DFT results

Formula	Symmetry	Functional	Result
CsNaZn2P2	P4mm	PET-OMat-S (machine-learned potential)	unit cell volume 150.4 Å³; number of atoms in the cell 6; volume per atom 25.07 Å³
tetragonal Ga3Y	I4/mmm, tetragonal	GGA-PBEsol	unit-cell volume (32 atoms) 609.6 Å³
tetragonal AgCuSb	P4/nmm, tetragonal	HSE06 hybrid DFT	conventional cell volume (6 atoms) 112.5 Å³; volume per atom 18.75 Å³
trigonal zinc chloride	P3121, trigonal	r²SCAN+rVV10	cell volume 217.1 Å³; number of formula units Z 3
Na4LiH5	I4/mmm	PET-MAD-S 1.6 (machine-learned potential)	cell volume V (20 atoms) 252.6 Å³
cubic ordered Pt3Al0.5In0.5	Fm-3m, cubic	GGA-PBEsol	unit cell volume (32 atoms) 488.1 Å³; volume per atom 15.25 Å³
tetragonal GeS4Si3Ta4	I-42m, tetragonal	rVV10	unit-cell volume 390.1 Å³; number of formula units Z 2
orthorhombic LuO3V	Pnma, orthorhombic	r2SCAN meta-GGA	volume of the unit cell (20 atoms) 219.2 Å³